Task: estimate the DFT-LDA result for Cd2K2OSe2 (C2/m).
Answer: unit cell volume (Z = 2) 329.3 Å³